Calculated properties

Sr2AlInSn3 (Cm), 1 + 1 superlattice; DFT-r2SCAN; enthalpy of formation: -0.4 eV/atom
Zn5Zr4Ca (P4/mmm); DFT (LDA) (remark: doubtful: it includes the strain energy of another functional's geometry); enthalpy of formation: -0.3 eV/atom
PdSi2 (C2/m); DFT-PBEsol; enthalpy of formation: -0.3 eV/atom
Cs2Zn5As4 (Cmcm); DFT-r2SCAN; enthalpy of formation: -0.4 eV/atom
ScMo3Fe8 (P3m1); DFT-r2SCAN; enthalpy of formation: 0.1 eV/atom
Ca3Au2Si3 (Cmcm); DFT-r2SCAN; enthalpy of formation: -0.7 eV/atom
Hg3Cs2I8 (Cm); r2SCAN-L; enthalpy of formation: -0.8 eV/atom
Cr4P3 (Cmcm); DFT-r2SCAN; enthalpy of formation: -0.5 eV/atom